Computed values

TaInO<sub>3</sub> (R-3, rhombohedral); DFT (r2SCAN); high-frequency dielectric constant ε<sub>∞</sub> (r2SCAN): 5.78
Tl<sub>2</sub>Si<sub>2</sub>O<sub>7</sub> (C2/m, monoclinic); DFT (r2SCAN); high-frequency dielectric constant ε<sub>∞</sub> (r2SCAN): 3.89